Task: estimate the DFT-PBEsol result for ordered Sc0.5Ga0.5BN2 [No. 5].
Answer: cell volume (16 atoms) 136.7 Å³

Task: estimate the r2SCAN+rVV10 result for ScLiRb2Cl6 [No. 225].
Answer: cell volume (40 atoms) 1001 Å³

Task: estimate the DFT (LDA) result for ScYF6 [No. 225].
Answer: cell volume (Z = 4) 558.3 Å³ and volume per atom 17.45 Å³

Q: What does DFT (r2SCAN) give for TlHgInBr6 [P312]?
A: The cell volume is 318.0 Å³, the number of formula units Z is 1 and the volume per atom is 35.33 Å³.

Q: What does WC give for Ti2HfC3 [No. 156]?
A: The cell volume (Z = 1) is 82.90 Å³.

Task: estimate the DFT (r2SCAN) result for La3Zn2 [P4/mmm].
Answer: cell volume 285.6 Å³ and number of formula units Z 2

Q: What does PET-MAD-S 1.6 (machine-learned potential) give for Nb2MoTaTi2C6 [No. 5]?
A: The cell volume is 256.9 Å³, the number of formula units Z is 2 and the volume per atom is 10.70 Å³.

Task: estimate the DFT (r2SCAN) result for Ag2Mg2Sr [No. 139].
Answer: cell volume 248.8 Å³ and number of formula units Z 2

Task: estimate the DFT-PBEsol result for ordered Ta0.5Nb1.5Ru3 [No. 38].
Answer: cell volume (20 atoms) 305.9 Å³

Task: estimate the DFT-PBEsol result for Ba3PdO4 [I4/mmm].
Answer: cell volume 286.1 Å³ and number of formula units Z 2

Task: estimate the DFT-PBEsol result for Cu3NiCo [No. 8].
Answer: cell volume 328.3 Å³ and number of formula units Z 6

Task: estimate the DFT-PBE result for CaBa2As2 [No. 36].
Answer: cell volume (Z = 4) 727.0 Å³